Zn₃NiSr [Pm3̄m] was studied in DFT-r2SCAN, where its intraband plasma frequency equals 3.94 eV, its Fermi-surface rms average of v_F equals 5.91 ×10⁵ m/s and its λ × ρ_0 equals 20.0 ×10⁻¹⁶ Ω m².
AuLi₇N₂ [Cmmm] was studied in DFT-r2SCAN, where its energy above the convex hull equals 15 meV/atom, its cohesive energy equals 2.85 eV atom⁻¹, its theoretical density equals 3.56 g/cm3 and its formation enthalpy with spin-orbit coupling equals -0.439 eV atom⁻¹.